CrSbO4 (Cmmm, no. 65), T = 600 K; r2SCAN+U; median speed (heat carriers along the worst direction): 2.8 km/s; median lifetime (heat carriers along the worst direction): 8.7 ps
Ca2MoF8 (C2/m, no. 12), T = 300 K; r2SCAN+U; median speed (heat carriers along the best direction): 2.3 km/s; median lifetime (heat carriers along the best direction): 3.1 ps
MgPdTeO6 (P-31c, no. 163), T = 600 K; r2SCAN; median speed (heat carriers along the best direction): 2.8 km/s; median lifetime (heat carriers along the best direction): 5.9 ps
CuTiO3 (P-1), at 300 K; r2SCAN; median speed (heat carriers along the best direction): 2.8 km/s; median lifetime (heat carriers along the best direction): 13 ps